First-principles data

Q: What does DFT-r2SCAN give for Ta6NbFe5 in Immm?
A: The unsigned on-site spin magnetic moment (Ta, w/ SOC) is 0.30 μ_B, the unsigned on-site spin magnetic moment (Fe, w/ SOC) is 1.64 μ_B and the net spin moment μ_S from a spin-orbit calculation is 4.56 μB per formula unit.

Q: What does r2SCAN+rVV10 give for PuCCl in C2/m?
A: The unsigned on-site spin magnetic moment (Pu, w/ SOC) is 3.98 μ_B.

Task: estimate the DFT-r2SCAN result for Ra₃RhO₆ in C2/m.
Answer: unsigned on-site spin magnetic moment (Rh, w/ SOC) 1.29 μ_B and unsigned on-site spin magnetic moment (O, w/ SOC) 0.17 μ_B

Task: estimate the r2SCAN+rVV10 result for Cs₃Y₃USe₈ in R-3m.
Answer: unsigned on-site spin magnetic moment (U, w/ SOC) 1.84 μ_B and net spin moment μ_S from a spin-orbit calculation 1.89 μB per formula unit

Q: What does DFT-r2SCAN give for PuPt₅ in F-43m?
A: The unsigned on-site spin magnetic moment (Pu, w/ SOC) is 4.29 μ_B.

Q: What does r2SCAN+U give for Rb₂UF₆ in Cmcm?
A: The unsigned on-site spin magnetic moment (U, w/ SOC) is 1.58 μ_B and the net spin moment μ_S from a spin-orbit calculation is 1.90 μB per formula unit.

Q: What does r2SCAN+U give for AcCuPuO₆ in C2?
A: The unsigned on-site spin magnetic moment (Cu, w/ SOC) is 0.68 μ_B and the unsigned on-site spin magnetic moment (Pu, w/ SOC) is 1.06 μ_B.

Q: What does r2SCAN+U give for Cu3Mn4ThO12 in Im-3?
A: The unsigned on-site spin magnetic moment (Cu, w/ SOC) is 0.66 μ_B, the unsigned on-site spin magnetic moment (Mn, w/ SOC) is 3.11 μ_B and the net spin moment μ_S from a spin-orbit calculation is 11.00 μB per formula unit.

Task: estimate the DFT-r2SCAN result for MnRhIr₆ in P4/mmm.
Answer: unsigned on-site spin magnetic moment (Mn, w/ SOC) 3.37 μ_B

Task: estimate the DFT-r2SCAN result for Ba₃Ir₄Zn₂ in C2/m.
Answer: unsigned on-site spin magnetic moment (Ir, w/ SOC) 0.21 μ_B and net spin moment μ_S from a spin-orbit calculation 0.81 μB per formula unit

Task: estimate the DFT-r2SCAN result for VNi5Pt2 in Pbam.
Answer: unsigned on-site spin magnetic moment (V, w/ SOC) 0.65 μ_B, unsigned on-site spin magnetic moment (Pt, w/ SOC) 0.16 μ_B and net spin moment μ_S from a spin-orbit calculation 2.20 μB per formula unit

Task: estimate the DFT-r2SCAN result for RbHg₂F₈ in P-1.
Answer: unsigned on-site spin magnetic moment (Hg, w/ SOC) 0.16 μ_B

Q: What does DFT-r2SCAN give for Ta2CrB6 in P6/mmm?
A: The unsigned on-site spin magnetic moment (Cr, w/ SOC) is 2.39 μ_B and the net spin moment μ_S from a spin-orbit calculation is 2.36 μB per formula unit.

Task: estimate the DFT-r2SCAN result for Ba₂Pt₃IrO₁₂ in C2/m.
Answer: unsigned on-site spin magnetic moment (Ir, w/ SOC) 0.28 μ_B

Task: estimate the r2SCAN+rVV10 result for FrLaMnTe₃ in Cmcm.
Answer: unsigned on-site spin magnetic moment (Mn, w/ SOC) 4.31 μ_B

Q: What does r2SCAN+U give for K₂CuPt₂O₆ in C2/m?
A: The unsigned on-site spin magnetic moment (Cu, w/ SOC) is 0.71 μ_B and the net spin moment μ_S from a spin-orbit calculation is 1.00 μB per formula unit.

Task: estimate the r2SCAN+U result for MnSn₃(PO₄)₄ in Pm.
Answer: unsigned on-site spin magnetic moment (Mn, w/ SOC) 4.22 μ_B

Q: What does DFT-r2SCAN give for W₂Fe₂₁B₆ in Fm-3m?
A: The unsigned on-site spin magnetic moment (W, w/ SOC) is 0.64 μ_B, the unsigned on-site spin magnetic moment (B, w/ SOC) is 0.20 μ_B and the net spin moment μ_S from a spin-orbit calculation is 46.39 μB per formula unit.

Q: What does r2SCAN+U give for TlUF6 in Fm-3m?
A: The unsigned on-site spin magnetic moment (U, w/ SOC) is 0.82 μ_B and the net spin moment μ_S from a spin-orbit calculation is 0.94 μB per formula unit.

Task: estimate the r2SCAN+rVV10 result for Tl₂TcI₂Br₄ in C2/m.
Answer: unsigned on-site spin magnetic moment (Tc, w/ SOC) 2.14 μ_B

Task: estimate the DFT-r2SCAN result for Ba₂PuTiO₆ in Fm-3m.
Answer: unsigned on-site spin magnetic moment (Pu, w/ SOC) 3.32 μ_B

Task: estimate the r2SCAN+U result for UAmO₄ in R-3m.
Answer: unsigned on-site spin magnetic moment (U, w/ SOC) 0.92 μ_B, unsigned on-site spin magnetic moment (Am, w/ SOC) 5.24 μ_B and net spin moment μ_S from a spin-orbit calculation 6.76 μB per formula unit

Task: estimate the DFT-r2SCAN result for CmZnPO in R-3m.
Answer: abs(m_s) on Cm (SOC) 6.17 μ_B

Task: estimate the DFT-r2SCAN result for PdPtSbO₆ in C2/c.
Answer: unsigned on-site spin magnetic moment (Pd, w/ SOC) 0.58 μ_B

Q: What does r2SCAN+U give for Sr₃Ni₂PuO₉ in P-3m1?
A: The unsigned on-site spin magnetic moment (Ni, w/ SOC) is 1.42 μ_B, the unsigned on-site spin magnetic moment (Pu, w/ SOC) is 1.50 μ_B and the net spin moment μ_S from a spin-orbit calculation is 3.93 μB per formula unit.

Task: estimate the r2SCAN+rVV10 result for Ag₂PuI₆ in R3.
Answer: unsigned on-site spin magnetic moment (Pu, w/ SOC) 4.18 μ_B and net spin moment μ_S from a spin-orbit calculation 3.94 μB per formula unit

Task: estimate the DFT-r2SCAN result for La₂TiPd₃Sn₄ in P-4m2.
Answer: unsigned on-site spin magnetic moment (Ti, w/ SOC) 0.74 μ_B